DFT results

Calculations on Y4Te3S4 in C2/m with PET-MAD-S 1.6 (machine-learned potential) yield a volume of the conventional unit cell (Z = 2) of 613.4 Å³.
Calculations on lonsdaleite (carbon) with PET-OMat-S (machine-learned potential) yield a volume of the conventional unit cell (4 atoms) of 22.94 Å³ and a volume per atom of 5.736 Å³.
Calculations on orthorhombic Ti3NbC3 in Cmcm, no. 63 with DFT (PBEsol) yield a cell volume (Z = 4) of 319.4 Å³.
With r2SCAN meta-GGA, we obtain for cubic GeSiO4 in F-43m, no. 216 a volume of the unit cell of 450.0 Å³ and a number of formula units Z of 4.
Calculations on tetragonal MgPd4Zn3 in P4/mmm, no. 123 with HSE06 hybrid DFT yield a unit-cell volume of 116.0 Å³, a number of formula units Z of 1 and a volume per atom of 14.50 Å³.
Calculations on cubic MnPd2Pb in Fm-3m, no. 225 with DFT-LDA yield a cell volume V (16 atoms) of 260.6 Å³ and a volume per atom of 16.29 Å³.
Calculations on triclinic La4Y2Ge3Se3 in P-1, no. 2 with PET-OMAD-S (machine-learned potential) yield a unit cell volume of 329.3 Å³ and a number of formula units Z of 1.
With DFT (PBEsol), we obtain for trigonal Zn3Se2Te in P3m1, no. 156 a unit cell volume (Z = 2) of 290.8 Å³ and a volume per atom of 24.23 Å³.
With PET-OMAD-S (machine-learned potential), we obtain for Ru5Pt3 in P-6m2 a unit cell volume (8 atoms) of 111.7 Å³.
Calculations on chalcopyrite silver aluminum ditelluride with CHGNet 0.3.0 (machine-learned potential) yield a unit cell volume of 499.2 Å³ and a number of atoms in the cell of 16.
Calculations on quartz (silicon(IV) oxide) in P3_121, no. 152 with rev-vdW-DF2 yield a cell volume (Z = 3) of 109.9 Å³ and a volume per atom of 12.21 Å³.
Calculations on RuCoPbO6 in P312 with HSEsol (remark: doubtful) yield a volume of the conventional unit cell (Z = 1) of 95.81 Å³.